First-principles data

We ran HISS on tetragonal AgFeSb in #129 and found that its conventional cell volume is 116.6 Å³, its number of formula units Z is 2 and its volume per atom is 19.44 Å³.
When cubic PbZrO3 in Pm-3m is calculated with PBE, the conventional cell volume is 73.37 Å³ and the number of atoms in the cell is 5.
We ran r²SCAN on orthorhombic Fe3AlSi2P in #51 and found that its conventional cell volume is 157.6 Å³ and its number of atoms in the cell is 14.
When P3Se3O2 in I4/mmm is calculated with rev-vdW-DF2, the conventional cell volume is 522.7 Å³ and the number of formula units Z is 4.
We ran PBEsol on tetragonal HfPdAg in #107 and found that its conventional cell volume is 102.6 Å³, its number of atoms in the cell is 6 and its volume per atom is 17.10 Å³.
When monoclinic K4NiPdS4 in #12 is calculated with PBEsol, the conventional cell volume (Z = 2) is 456.1 Å³.
When rhombohedral Al2TeS in #166 is calculated with PBEsol, the conventional cell volume (hexagonal axes, 12 atoms) is 244.4 Å³ and the volume per atom is 20.37 Å³.
We ran SevenNet-l3i5 (machine-learned potential) on orthorhombic CsRb3Cu2O4 in #38 and found that its conventional cell volume (20 atoms) is 486.3 Å³ and its volume per atom is 24.31 Å³.
When hexagonal YNi4Cu in #187 is calculated with PBEsol, the conventional cell volume (6 atoms) is 79.32 Å³ and the volume per atom is 13.22 Å³.
When monoclinic Hf4InGa in #12 is calculated with MACE-MPA-0 (machine-learned potential), the conventional cell volume is 249.9 Å³ and the number of formula units Z is 2.
When tetragonal TiTa2Fe3 in #123 is calculated with r²SCAN (remark: doubtful), the conventional cell volume is 83.98 Å³ and the number of formula units Z is 1.
We ran HSE06 on trigonal MgPbZn4Te6 in #156 and found that its conventional cell volume (12 atoms) is 387.2 Å³.
When B2 HfCo in Pm-3m is calculated with PET-OMat-S (machine-learned potential), the conventional cell volume is 31.49 Å³ and the number of formula units Z is 1.
We ran SevenNet-0 (machine-learned potential) on rhombohedral CsAgF2 in #166 and found that its conventional cell volume (hexagonal axes, Z = 3) is 253.4 Å³.
We ran rev-vdW-DF2 on tetragonal GeO in #129 and found that its conventional cell volume is 57.06 Å³ and its number of atoms in the cell is 4.
We ran vdW-DF-cx on SrCa2LaNi in P4/mmm and found that its conventional cell volume (5 atoms) is 174.5 Å³ and its volume per atom is 34.89 Å³.